{"compound": "ZnGaPS", "space_group": "R3m, No. 160", "system": "holes in the valence band", "method": "HSE06+SOC", "900 K Seebeck coefficient when doped to 1e+18 carriers per cubic centimeter [μV K⁻¹]": 658, "900 K Seebeck coefficient when doped to 1e+19 carriers per cubic centimeter [μV K⁻¹]": 460, "900 K Seebeck coefficient when doped to 1e+20 carriers per cubic centimeter [μV K⁻¹]": 269, "900 K Seebeck coefficient when doped to 1e+21 carriers per cubic centimeter [μV K⁻¹]": 114}
{"compound": "RhPO₄ (rhodium phosphate)", "space_group": "Imma, No. 74", "method": "r²SCAN", "remark": "without LO-TO splitting", "highest-frequency Γ mode without LO–TO splitting [cm-1]": 1176}
{"compound": "Cu₂BS₃", "space_group": "Cc, No. 9", "system": "T = 300 K", "method": "r²SCAN", "median mean free path Λ of thermal energy carriers [nm]": 130, "median heat-carrier speed [km s⁻¹]": 3.1, "median lifetime of heat-carrying phonons [ps]": 38}
{"compound": "ScIr₃B", "space_group": "P6̄m2, No. 187", "method": "r²SCAN", "shear elastic modulus [GPa]": 51, "elastic modulus [GPa]": 143}